First-principles data

Compound	Symmetry	Method	Remark	Result
K2Au3Pb	Pmma, No. 51	r²SCAN	-	magnetic moment 0.00 μB/formula unit
Ti3Mn2Ge3	P63/mcm	r²SCAN	-	magnetic moment 0.00 μB/formula unit
LaOs4Sb12	Im-3, No. 204	r²SCAN+rVV10	-	total magnetization per formula unit 0.00 Bohr magnetons
Y2Rh2Sn	C2/c	r²SCAN	-	total magnetic moment per formula unit 0.00 μB
Ir4Ni4Pd	I4/mmm	LDA	another spin order may be lower	net magnetic moment 1.27 μB per formula unit
CuCo3Sn2S8	Imm2, No. 44	r²SCAN	-	total magnetic moment per formula unit 2.00 μB
Co2Ir	Cmcm, No. 63	r²SCAN	-	magnetic moment per formula unit 4.5 μB
La2N	P-3m1, No. 164	r²SCAN+rVV10	-	total spin moment 0.00 μB per formula unit
TlSn2Sb	P4/mmm	r²SCAN+rVV10	-	total spin moment per formula unit 0.00 μB
CrFeAlSb	P2_1, No. 4	r²SCAN	another spin order may be lower	net magnetisation 4.50 μB per formula unit
Ta3Bi5	Cccm, No. 66	r²SCAN+rVV10	-	total magnetic moment 0.00 μB per formula unit
MgBeGe2As4	I-42m, No. 121	HSE06	-	net magnetisation 0.00 μB per formula unit
rubidium telluride	P-3m1, No. 164	r²SCAN+rVV10	-	total magnetic moment 0.00 μB per formula unit
Bi2Si3O9	P6_3/m, No. 176	r²SCANh	-	total spin moment per formula unit 0.00 μB
lithium aluminum telluride	I-42d, No. 122	r²SCAN	-	magnetic moment 0.00 μB/formula unit
palladium hydride	F-43m, No. 216	r²SCAN+rVV10	-	net magnetic moment 0.00 μB per formula unit
LuCd2	P6/mmm	r²SCAN	-	total spin moment 0.00 μB/formula unit
GdCoPbSi2	Aem2, No. 39	PBEsol	another spin order may be lower	total magnetic moment 6.88 μB per formula unit
Mg2Cr(PO4)2	P21/c	r²SCAN+U	-	magnetic moment per formula unit 0.00 μB
RbCrSe2	P-3m1, No. 164	PBEsol	another spin order may be lower	magnetic moment 3.0 μB per formula unit
PbTiO3	Cmcm	HSE06	-	net moment 0.00 μB/formula unit
CsYMnBr6	P312, No. 149	HSE06	-	magnetic moment 5.00 μB/formula unit
Na4Co7O16	P2_1, No. 4	r²SCAN	doubtful: two programs disagree under PBEsol; another spin order may be lower	magnetic moment per formula unit 11.00 μB
Ca2FeAlO5	P21/m	r²SCAN+U	-	magnetic moment 0.00 μB/formula unit